Calculated properties

r²SCAN+rVV10 predicts that monoclinic Tl3BiI4Br2 (C2, #5) has an electron density of states mass of 1.3 m_e, an effective density of conduction states at 300 K of 3.7e+19 per cm³, a distance to the next conduction band of 0.17 eV, a hole mass of 0.63 m_e, a hole density of states mass of 0.62 m_e and an effective density of valence states at 300 K of 1.2e+19 per cm³.
r²SCAN+rVV10 gives triclinic C14H11GdN2O11 (P-1, #2) an energy above hull of 159 meV/atom, a cohesive energy of 5.40 eV/atom and a density of 2.39 g/cm³.
r²SCAN gives monoclinic HfZrFeSi2 (C2/m, #12) a quadrupole coupling size (Zr) of 17.5 MHz, a highest NQR line (Zr) of 4.96 MHz, a field gradient Vzz (Fe) of 2.89 ×10²¹ V/m² and a field gradient's asymmetry (Fe) of 0.60.
r²SCAN predicts that orthorhombic Ru3IrO8 (Immm, #71) has a mean phonon frequency of 425 cm-1, a Debye temperature of the mean phonon frequency of 815 K, a widest phonon gap of 47 cm-1, a zero point energy of 79.0 meV/atom and an isochoric specific heat at 298 K of 0.336 J/(g K).